Calculated properties

We ran r2SCAN on NaFeO(SO$_4$) (#15) and found that its E$_{form}$ is -1.70 eV/atom.
When SiB$_2$O$_5$ (#5) is calculated with r2SCAN0, the E$_{form}$ is -2.75 eV/atom.
We ran r2SCAN on MoRhSi (Pnma) (no spin) and found that its E$_{form}$ is -0.57 eV/atom.
When CdZnSSe (#156) is calculated with PBE, the E$_{form}$ is -0.67 eV/atom.
We ran HSE06 on Li5MgSnBi (R3m) and found that its E$_{form}$ is -0.51 eV/atom.
We ran r2SCAN+rVV10 on phenakite-type Li$_2$BeF$_4$ and found that its E$_{form}$ is -3.35 eV/atom. Experimentally, Li2BeF4 (R-3) has a formation enthalpy of -2272.7 kJ/mol (hexagonal, 298 K).
When CaZrF$_6$ (#84) is calculated with r2SCAN, the E$_{form}$ is -4.14 eV/atom.
We ran r2SCAN+rVV10 on Hg$_9$O (#166) and found that its E$_{form}$ is -0.05 eV/atom.
We ran r2SCAN on VMo2Si6 (I4/mmm) (no spin) and found that its E$_{form}$ is -0.45 eV/atom.
When MgFe$_2$SiO$_6$ (#2) is calculated with PBE, the E$_{form}$ is -2.00 eV/atom.
When RuIrP (F-43m) is calculated with r2SCAN, the E$_{form}$ is -0.43 eV/atom.
We ran r2SCAN on Na$_2$NpO$_4$ (#65) and found that its E$_{form}$ is -2.63 eV/atom. Experiment gives Na2NpO4 (β) a formation enthalpy of -1748.5 kJ/mol, or -2.5889 eV/atom (298.15 K).
When La$_2$PtAlPb$_2$ (#44) is calculated with PBE, the E$_{form}$ is -0.55 eV/atom.
When LaCo$_5$H$_3$ (#38) is calculated with r2SCAN, the E$_{form}$ is -0.05 eV/atom.
When CuNbOF4 (C2) is calculated with r2SCAN, the E$_{form}$ is -2.64 eV/atom.
When K$_3$Au$_3$As$_2$ (#166) is calculated with r2SCAN, the E$_{form}$ is -0.58 eV/atom.
We ran r2SCAN on Ti6C (P-3m1) and found that its E$_{form}$ is -0.28 eV/atom.
When CsLi$_3$Te$_2$ (#164) is calculated with r2SCAN, the E$_{form}$ is -1.20 eV/atom.
When BaSbH (P4/nmm) is calculated with r2SCAN+rVV10, the E$_{form}$ is -0.69 eV/atom.
When Ti$_2$InN MAX phase is calculated with LDA (remark: doubtful: it includes the strain energy of another functional's geometry), the E$_{form}$ is -1.38 eV/atom.
We ran r2SCAN+rVV10 on BiZnF$_6$ (#83) and found that its E$_{form}$ is -2.25 eV/atom.
When CoAlO$_4$H$_2$ (#166) is calculated with r2SCAN+rVV10, the E$_{form}$ is -1.90 eV/atom.
When RaBaAu (R3m) is calculated with r2SCAN, the E$_{form}$ is -0.54 eV/atom.
When Ir$_2$Pt$_3$Al$_2$P (#111) is calculated with PBE, the E$_{form}$ is -0.55 eV/atom.